Simulation summary

In3Pt12Fe [P4/mmm] by GGA-PBEsol → unit cell volume 248.5 Å³, number of formula units Z 1
Co5WTa6 [Immm] by EAM (force field) (remark: not the ground state) → volume of the conventional unit cell 355.2 Å³, number of atoms in the cell 24
InPt2La2 [P4/mbm] by r²SCAN → volume of the conventional unit cell 247.8 Å³, number of formula units Z 2
TiTaHf2Si8 [Pm] by GGA-PBEsol → cell volume V 180.8 Å³, number of atoms in the cell 12
Sn4MgSe5 [R-3m] by SCAN+rVV10 → unit-cell volume (hexagonal axes) 773.3 Å³, number of formula units Z 3, volume per atom 25.78 Å³
Ni2MnFe2 [R-3m] by GGA-PBEsol (remark: doubtful) → unit cell volume (hexagonal axes) 154.8 Å³, number of atoms in the cell 15, volume per atom 10.32 Å³
Cd5Tl2Te8 [I-4m2] by r2SCAN+rVV10 → cell volume 1060 Å³, number of atoms in the cell 30
Li2MgTiSe4 [I-4] by GGA-PBEsol → cell volume V (16 atoms) 390.8 Å³